Y2FeIr3P4 (P-4m2), 193Ir Mössbauer spectrum by r²SCAN => average Mössbauer isomer shift (IS) referenced to iridium metal 0.41 mm/s
Mg2Ir3Ga2 (R-3m), 193Ir Mössbauer spectrum by r²SCAN => average Mössbauer isomer shift (IS) referenced to iridium metal -0.31 mm/s
Ir3InGa2 (P4/mmm), 193Ir Mössbauer spectrum by r²SCAN => average Mössbauer isomer shift (IS) referenced to iridium metal -1.23 mm/s